TlCuFeSe2 (I-4m2, no. 119) was studied in r²SCAN shifted to the HSE06 gap, where its long-wavelength refractive index equals 3.05, its ε_inf equals 9.32, its real refractive index (589 nm) equals 3.07, its long-wavelength Δn equals 0.095, its birefringence Δn at 589 nm equals 0.423 and its photon energy hν at the 1 per micron onset of direct absorption equals 1.83 eV.